{"formula": "collinsite (Ca2Mg(PO4)2·2H2O)", "xc": "r2SCAN", "Fröhlich coupling constant α for electrons": 2.50, "e⁻ polaron binding energy [meV]": 186, "effective mass of the electron polaron [m_0]": 0.81, "Frohlich coupling strength for holes": 6.62, "mean LO phonon frequency ωLO [meV]": 72}
{"formula": "triclinic Mg2B2O5", "xc": "r2SCAN", "Fröhlich coupling constant α for electrons": 2.04, "e⁻ polaron binding energy [meV]": 179, "effective mass of the electron polaron [m_0]": 0.72, "Frohlich coupling strength for holes": 6.73, "mean LO phonon frequency ωLO [meV]": 85}
{"formula": "InSb3F18", "sg": "P-3c1, #165", "xc": "r²SCAN+rVV10 and r²SCAN", "Fröhlich coupling constant α for electrons": 4.26, "e⁻ polaron binding energy [meV]": 182, "effective mass of the electron polaron [m_0]": 2.1, "Frohlich coupling strength for holes": 15.4, "mean LO phonon frequency ωLO [meV]": 40}
{"formula": "BaNiTeO6", "sg": "P312, #149", "xc": "r²SCAN+U", "Fröhlich coupling constant α for electrons": 3.32, "e⁻ polaron binding energy [meV]": 141, "effective mass of the electron polaron [m_0]": 3.8, "Frohlich coupling strength for holes": 4.77, "binding energy of the hole polaron [meV]": 210, "polaron effective mass mp* (holes) [m_0]": 15}
{"formula": "AlTaO4 (aluminum tantalum oxide)", "sg": "C2/m, #12", "xc": "r2SCAN", "Fröhlich coupling constant α for electrons": 3.06, "e⁻ polaron binding energy [meV]": 290, "effective mass of the electron polaron [m_0]": 3.8, "Frohlich coupling strength for holes": 4.22, "binding energy of the hole polaron [meV]": 407, "mean LO phonon frequency ωLO [meV]": 91}
{"formula": "Ca2(AsO4)Cl", "sg": "Pbcm, #57", "xc": "r2SCAN", "Fröhlich coupling constant α for electrons": 2.71, "e⁻ polaron binding energy [meV]": 142, "effective mass of the electron polaron [m_0]": 0.88, "Frohlich coupling strength for holes": 6.91, "mean LO phonon frequency ωLO [meV]": 50}
{"formula": "Y6WO12 (yttrium tungsten oxide)", "sg": "R-3, #148", "xc": "r2SCAN", "Fröhlich coupling constant α for electrons": 8.27, "mean LO phonon frequency ωLO [meV]": 70}
{"formula": "BaPtV2O8 (barium platinum vanadium oxide)", "sg": "C2/m, #12", "xc": "r2SCAN", "Fröhlich coupling constant α for electrons": 3.66, "e⁻ polaron binding energy [meV]": 142, "effective mass of the electron polaron [m_0]": 4.5, "Frohlich coupling strength for holes": 4.83, "binding energy of the hole polaron [meV]": 188, "mean LO phonon frequency ωLO [meV]": 36}